{"compound": "Ni2RuRh", "space_group": "Cm, #8", "system": "99Ru Mössbauer spectrum", "method": "DFT-r2SCAN", "ruthenium isomer shift referenced to metallic ruthenium [mm/s]": 0.04, "quadrupole coupling eQV_zz at the Ru site [mm/s]": 0.15, "zz component of the Ru electric-field-gradient tensor in its principal axis system [×10²¹ V/m²]": 1.87, "(Vxx − Vyy)/Vzz at the Ru site": 0.13}
{"compound": "CrRu4Ga3", "space_group": "I4/mmm, #139", "system": "99Ru Mössbauer spectrum", "method": "DFT-r2SCAN", "ruthenium isomer shift referenced to metallic ruthenium [mm/s]": -0.46, "quadrupole coupling eQV_zz at the Ru site [mm/s]": -0.07, "zz component of the Ru electric-field-gradient tensor in its principal axis system [×10²¹ V/m²]": -0.88, "(Vxx − Vyy)/Vzz at the Ru site": 0.01}
{"compound": "BaFeRuO6", "space_group": "P312, #149", "system": "99Ru Mössbauer spectrum", "method": "DFT-r2SCAN", "ruthenium isomer shift referenced to metallic ruthenium [mm/s]": 0.39, "quadrupole coupling eQV_zz at the Ru site [mm/s]": -1.09, "zz component of the Ru electric-field-gradient tensor in its principal axis system [×10²¹ V/m²]": -14.1, "(Vxx − Vyy)/Vzz at the Ru site": 0.00}
{"compound": "Ti4RuS8", "space_group": "C2/m", "system": "99Ru Mössbauer spectrum", "method": "DFT-r2SCAN", "ruthenium isomer shift referenced to metallic ruthenium [mm/s]": -0.61, "quadrupole coupling eQV_zz at the Ru site [mm/s]": 0.25, "zz component of the Ru electric-field-gradient tensor in its principal axis system [×10²¹ V/m²]": 3.29, "(Vxx − Vyy)/Vzz at the Ru site": 0.46}
{"compound": "RuCuGa2", "space_group": "Cmme, #67", "system": "99Ru Mössbauer spectrum", "method": "DFT-r2SCAN", "ruthenium isomer shift referenced to metallic ruthenium [mm/s]": -0.61, "quadrupole coupling eQV_zz at the Ru site [mm/s]": -0.60, "zz component of the Ru electric-field-gradient tensor in its principal axis system [×10²¹ V/m²]": -7.70, "(Vxx − Vyy)/Vzz at the Ru site": 0.18}
{"compound": "NaCa3RuO6", "space_group": "R-3c", "system": "99Ru Mössbauer spectrum", "method": "DFT-r2SCAN", "ruthenium isomer shift referenced to metallic ruthenium [mm/s]": 0.09, "quadrupole coupling eQV_zz at the Ru site [mm/s]": 0.06, "zz component of the Ru electric-field-gradient tensor in its principal axis system [×10²¹ V/m²]": 0.84, "(Vxx − Vyy)/Vzz at the Ru site": 0.00}
{"compound": "Mg2Ru2Ge", "space_group": "P4/mbm, #127", "system": "99Ru Mössbauer spectrum", "method": "DFT-r2SCAN", "ruthenium isomer shift referenced to metallic ruthenium [mm/s]": -0.31, "quadrupole coupling eQV_zz at the Ru site [mm/s]": 0.22, "zz component of the Ru electric-field-gradient tensor in its principal axis system [×10²¹ V/m²]": 2.88, "(Vxx − Vyy)/Vzz at the Ru site": 0.96}
{"compound": "TiTaFeRu", "space_group": "P4mm, #99", "system": "99Ru Mössbauer spectrum", "method": "DFT-r2SCAN", "ruthenium isomer shift referenced to metallic ruthenium [mm/s]": 0.05, "quadrupole coupling eQV_zz at the Ru site [mm/s]": 0.05, "zz component of the Ru electric-field-gradient tensor in its principal axis system [×10²¹ V/m²]": 0.67, "(Vxx − Vyy)/Vzz at the Ru site": 0.00}
{"compound": "Ba2MgRuO6", "space_group": "Fm-3m, #225", "system": "99Ru Mössbauer spectrum", "method": "DFT-r2SCAN", "ruthenium isomer shift referenced to metallic ruthenium [mm/s]": 0.27, "quadrupole coupling eQV_zz at the Ru site [mm/s]": 0.00}
{"compound": "Sc2RuCu", "space_group": "Fm-3m, #225", "system": "99Ru Mössbauer spectrum", "method": "DFT-r2SCAN", "ruthenium isomer shift referenced to metallic ruthenium [mm/s]": 0.16, "quadrupole coupling eQV_zz at the Ru site [mm/s]": 0.00}
{"compound": "Sc2ZrRu2", "space_group": "Cmmm, #65", "system": "99Ru Mössbauer spectrum", "method": "DFT-r2SCAN", "ruthenium isomer shift referenced to metallic ruthenium [mm/s]": 0.03, "quadrupole coupling eQV_zz at the Ru site [mm/s]": 0.35, "zz component of the Ru electric-field-gradient tensor in its principal axis system [×10²¹ V/m²]": 4.50, "(Vxx − Vyy)/Vzz at the Ru site": 0.33}
{"compound": "SrRuP", "space_group": "P4/nmm, #129", "system": "99Ru Mössbauer spectrum", "method": "r2SCAN+rVV10", "ruthenium isomer shift referenced to metallic ruthenium [mm/s]": -0.38, "quadrupole coupling eQV_zz at the Ru site [mm/s]": 0.38, "zz component of the Ru electric-field-gradient tensor in its principal axis system [×10²¹ V/m²]": 4.95, "(Vxx − Vyy)/Vzz at the Ru site": 0.00}